First-principles data

We ran r2SCAN+rVV10 on ordered TiSe₀.₅S₁.₅ (Pm, #6) and found that its K/μ is 1.45, its longitudinal speed of sound is 4.52 km/s, its transverse sound velocity is 2.71 km/s, its average sound speed v_avg is 3.00 km/s, its ΘD is 328 K and its minimum lattice thermal conductivity is 0.75 W/mK.